## Ag5Si2Te7 (C2)
r²SCAN+rVV10 results
states at the Fermi level: 0.45 per eV per atom

## La2Ni3AlSn4 (P-4m2)
r²SCAN results
states at the Fermi level: 0.43 per eV per atom

## CrCu2Te4 (I-42m)
r²SCAN+rVV10 results
states at the Fermi level: 0.40 per eV per atom

## Pt4TaHf (C2/m)
r²SCAN results
states at the Fermi level: 0.27 per eV per atom

## NiAuBi3 (C2/m)
r²SCAN results
states at the Fermi level: 0.39 per eV per atom

## GaRh2Mg (P4/mmm)
r²SCAN results
states at the Fermi level: 0.29 per eV per atom